KCuScF6 [C2] / DFT-r2SCAN / average volume per atom 16.0 Å3/atom
Pt₂RhW [Pmmn] / DFT-r2SCAN / average volume per atom 14.8 Å3/atom
Mg2CrTaN4 [P2/m] / DFT-HSE06 / average volume per atom 9.9 Å3/atom
N₄NiTh₅ [Cmcm] / DFT-r2SCAN / average volume per atom 18.0 Å3/atom
CdSn4Se5 [I4/m] / N12 / average volume per atom 26.1 Å3/atom
Mg5Zn2O7 [I4/mmm] / DFT-r2SCAN / average volume per atom 9.4 Å3/atom
Br₂Sn [C2/m], at 6 GPa / r²SCAN+rVV10 / average volume per atom 26.4 Å3/atom
AgGaHg₂S₄ [I-42m] / HISS+SOC / average volume per atom 23.3 Å3/atom